DFT results

- AgBS2 (space group I-42d, No. 122): ensemble Monte Carlo (on r²SCAN's valleys corrected by HSE06) drop in electron drift velocity from its peak to its value at twice the peak field 24 %, peak drift velocity v_p of electrons 1.67 10⁷ cm/s, E-field to attain 90% of max. electron velocity 59 kV/cm, longitudinal electron mobility (∥ E, Monte Carlo) 420 cm²/Vs, electron peak-velocity field 83 kV/cm, electron ⟨E⟩ at 100 kV/cm 0.330 eV
- zinc-blende GaP: ensemble Monte Carlo (on r²SCAN's valleys corrected by HSE06) drop in electron drift velocity from its peak to its value at twice the peak field 13 %, peak drift velocity v_p of electrons 0.97 10⁷ cm/s, E-field to attain 90% of max. electron velocity 64 kV/cm, longitudinal electron mobility (∥ E, Monte Carlo) 300 cm²/Vs, electron ⟨E⟩ at 100 kV/cm 0.170 eV, electron ⟨v⟩ over the first 50 nm travelled at F = 100 kV/cm 1.06 10⁷ cm/s